We ran r²SCAN on Hg<sub>4</sub>Se<sub>3</sub>S in P-4m2 and found that its conventional cell volume is 229.1 Å³ and its number of formula units Z is 1.

We ran MACE-MPA-0 (machine-learned potential) on MgPtPd<sub>4</sub> in Cmmm and found that its conventional cell volume (Z = 2) is 187.0 Å³.